Simulation summary

When Al₄CuAg₂Rh (P3m1) is calculated with HSE06, the computed band-gap energy is 0.00 eV.
When Mg3Al (Imm2) is calculated with r2SCAN, the optical absorption per unit volume of a small spherical particle in water between 400 and 700 nm is 4.8 μm²/μm³ and the optical absorption per unit volume of a small spherical particle in water between 700 and 1350 nm is 1.1 μm²/μm³.
We ran r2SCAN on Ba8Pd3Pt2 (C2/m) and found that its DOS at the Fermi level (SOC included) is 0.49 per eV per atom.
When VHf₅N₆ (C2/m) is calculated with r2SCAN, the Hf 5d partial density of states at the Fermi level per eV per Hf atom is 0.52, the V 3d partial density of states at the Fermi level per eV per V atom is 0.65 and the N 2p partial density of states at the Fermi level per eV per N atom is 0.11.